[r2SCAN+rVV10 shifted to the HSE06 gap] rhenium trichloride (ReCl3) [R-3m]: calculated absorption onset relative to the band gap = 0.04 eV, lowest photon energy with direct absorption coefficient α_dir ≥ 10 μm⁻¹ = 1.56 eV, ideal solar cell efficiency for a 0.5 μm thick absorber with direct absorption only = 28.3 %
[hybrid DFT (HSE06)] Pb2KCuS2F2 [P-4m2], on the lattice of Pb2AgCuS2F2 (remark: doubtful): hole eff. mass (directional harmonic avg.) = 0.774 m0